First-principles data

copper tantalum nitride(011) surface (Pna21) by r2SCAN meta-GGA (remark: may be polar) => surface energy γ 1.4 J/m2
zinc thiogallate (P-42m), S-site P, 1 in 16 by DFT (PBEsol) (remark: doubtful) => calculated width of the largest electronic gap close to E_F 1.076 eV
CaMg14Zr (P4/mmm) by r2SCAN meta-GGA => resistivity–mean free path product along the worst axis 22.5 ×10⁻¹⁶ Ω m²
Eu2Nb2O7 (C2/m) by r2SCAN meta-GGA => volume magnetization μ_0M 0.86 T